First-principles data

According to PBE, Cd3ZnSe4 [P-43m, #215] has a unit cell volume of 224.7 Å³, a number of formula units Z of 1 and a volume per atom of 28.09 Å³.